Computed values

hexagonal diamond silicon (P63/mmc) by r2SCAN meta-GGA -> net magnetization 0.0 μB per atom
Nb6SbTa (Amm2) by r2SCAN meta-GGA -> average Bader volume per Ta atom 18.9 Å^3, average Bader volume per Nb atom 17.3 Å^3, average Bader volume per Sb atom 23.6 Å^3